| Formula | Space group | Functional | Unit cell volume [Å³] | Number of atoms in the cell |
|---|---|---|---|---|
| Nb6MnMg | Pm-3 | HSE06 hybrid DFT | 135.2 | 8 |